Simulation summary

RbScTe₂ [P6₃/mmc] was studied in HSE06, where its calculated direct gap E_g^dir equals 2.28 eV, its calculated band-gap energy (incl. SOC) equals 1.30 eV and its calculated lowest direct energy gap with spin–orbit effects equals 1.96 eV.
V₁₂AuGe₃ [Pmmm] was studied in r²SCAN, where its DOS at the Fermi level (SOC included) equals 0.94 per eV per atom.
the Pt₅Sn (100) surface [C2/m] (t_film = 8.3 Å) was studied in HSE06, where its calculated band gap E_g equals 0.00 eV.
Within HSE06 + SOC, free carriers (electrons) in ZrCuSiAs-type LaZnAsO is found to have a max. power factor/τ (T = 300 K) of 2.8 ×10¹⁰ W/(m K² s), a max. power factor/τ (T = 600 K) of 10 ×10¹⁰ W/(m K² s) and a max. power factor/τ (T = 900 K) of 24 ×10¹⁰ W/(m K² s).
Within r²SCAN, Rb₄Sr₃UO₈ [R-3m] is found to have a mean atomic volume of 19.0 A^3/atom.
Substitutional La on the Hf site next to substitutional Si on the Hf site (LaHf–SiHf) in o-hafnium oxide [Pca2₁] was studied in PBE0 (remark: the host may rearrange around La_Hf–Si_Hf(+1)), where its complex binding energy (positive = bound) for La_Hf⁰ + Si_Hf⁺ ⇌ (La_Hf–Si_Hf)⁺ equals 0.69 eV.
antifluorite Li2Te [Fm-3m] was studied in r²SCAN, where its ε_∞ equals 4.56, its ε_ionic equals 3.55, its RI equals 2.14, its birefringence Δn equals 0.000, its reflectance in the transparent region below the gap equals 0.131 and its electronic part of the polarisability (α_el) equals 8.94 Å³ per formula unit.
Within PBEsol, Mg₅Cd₅Y₂ [Pmma] (m/n superlattice, m = 2, n = 2) is found to have a mean atomic volume of 22.7 A^3/atom.